Calculated properties

Formula  Symmetry  Theory  Remark  Result
L21 Ni2HfAl  -  LDA  -  volume of the conventional unit cell (Z = 4) 211.8 Å³
orthorhombic Ca6HfSe5S3  #42  r²SCAN  -  volume of the conventional unit cell (60 atoms) 1564 Å³; volume per atom 26.07 Å³
trigonal GaCuS2  #156  PET-OMAD-S (machine-learned potential)  -  volume of the conventional unit cell 66.61 Å³; number of atoms in the cell 4; volume per atom 16.65 Å³
hexagonal HgCePd  #189  PET-OMat-S (machine-learned potential)  -  volume of the conventional unit cell 206.3 Å³; number of formula units Z 3
tetragonal GaAl2BN4  #131  r²SCAN  -  volume of the conventional unit cell (16 atoms) 180.0 Å³
tetragonal TiMoN  #129  HSEsol  -  volume of the conventional unit cell (Z = 2) 68.38 Å³
orthorhombic AgPSe  #62  r²SCAN+SOC  -  volume of the conventional unit cell (Z = 4) 273.3 Å³
Nb4V3MoCr16  P-43m  PET-OMat-S (machine-learned potential)  -  volume of the conventional unit cell 320.5 Å³; number of atoms in the cell 24
beta-cristobalite silicon(IV) oxide  #227  GGA-PBEsol  -  volume of the conventional unit cell (24 atoms) 417.5 Å³; volume per atom 17.40 Å³
PbSnS3  R3m  rev-vdW-DF2  -  volume of the conventional unit cell (hexagonal axes, Z = 3) 367.8 Å³
monoclinic Ru2GeSi  #4  PET-OMAD-S (machine-learned potential)  -  volume of the conventional unit cell 107.7 Å³; number of atoms in the cell 8; volume per atom 13.46 Å³
trigonal bismuth tellurium iodide  #156  BLYP  it relaxed far from the starting structure  volume of the conventional unit cell (3 atoms) 210.0 Å³; volume per atom 69.99 Å³
hexagonal TaWMo2C4  #187  WC  -  volume of the conventional unit cell (8 atoms) 96.77 Å³
monoclinic Ac2CoReO6  #14  r²SCAN  -  volume of the conventional unit cell (20 atoms) 264.6 Å³
cubic Rb3SbCl6  #225  r²SCAN+rVV10  -  volume of the conventional unit cell 1442 Å³; number of atoms in the cell 40; volume per atom 36.05 Å³
rhombohedral InGa2Al4N7  #160  r²SCAN  -  volume of the conventional unit cell (hexagonal axes) 478.6 Å³; number of formula units Z 3